compound; symmetry; case; functional; remark; electron effective mass m* [mₑ]
C11H10N2O3S; P-1; -; r2SCAN+rVV10; -; 2.70
cadmium scandium indium chloride (CdScInCl6); #149; -; r2SCAN+rVV10; -; 3.30
rubidium lead chloride (Rb2Pb3Cl8); #12; -; r2SCAN+rVV10; -; 0.67
C13H11ClCuN3; Cmc21; -; r2SCAN+rVV10; -; 9.20
radium copper scandium oxide (Ra4Cu2Sc2O9); #69; -; DFT (r2SCAN); -; 7.40
calcium gallium antimonide (Ca4GaSb); #62; -; DFT (r2SCAN); -; 0.28
CaP6N12H4; #64; -; DFT (r2SCAN); -; 0.74
epsilon-VO(PO4); Cc; -; DFT (r2SCAN); -; 2.70
potassium beryllium gallium arsenide (KBeGaAs2); #12; -; DFT (r2SCAN); -; 0.28
Rb2K2Cs4Se3S; #42; -; GAM; -; 0.32
LiAg2PO4; I-4; -; DFT (r2SCAN); -; 0.49
ZrCs2Br5Cl; #107; -; r2SCAN+rVV10; -; 1.90
barium rhodium selenide (BaRh4Se8); #12; -; DFT (r2SCAN); -; 0.64
KNa2ZnF5; Immm; -; DFT (r2SCAN); -; 0.55
PuK2Si2O6; #166; -; DFT (r2SCAN); -; 35.00
francium thallium yttrium fluoride (Fr2TlYF6); #225; -; DFT (r2SCAN); -; 0.75
barium silver bismuth sulfide (Ba2Ag5BiS6); #12; -; DFT (r2SCAN); -; 0.64
GdCu2ScO4; P-3m1; -; DFT (r2SCAN); -; 1.40
HgZn4Se4Te; Imm2; -; DFT (r2SCAN); -; 0.09
VNO2F6; #65; -; r2SCAN+D3(BJ); doubtful; 8.68
CsAu; Pm-3m; at 4 GPa; WC; -; 0.16
cesium rubidium copper antimonide (Cs4RbCuSb2); #166; -; r2SCAN+rVV10; -; 0.24
TiSiC2; #156; -; WC; doubtful; 0.26
CaNbVO6; P-31c; -; DFT (r2SCAN); -; 6.60
Pu3Na4AsS8; #166; -; DFT (r2SCAN); -; 9.40
SnSi4C5; #44; -; hybrid DFT (HSE06); -; 0.29
Pb3O2I2; Pnma; -; r2SCAN+rVV10; -; 0.71
potassium rubidium zinc selenide (KRbZnSe2); #46; -; DFT-PBEsol; -; 0.23
strontium bismuth oxide (SrBi2O4); #12; -; BLYP+D3; -; 1.44
calcium tantalum oxide (CaTa2O6); #12; -; DFT-PBEsol; -; 1.19
cesium holmium manganese chloride (CsHoMnCl6); #149; -; r2SCAN+U+rVV10; -; 6.00
GaBa3O4F; #140; -; DFT (r2SCAN); -; 0.90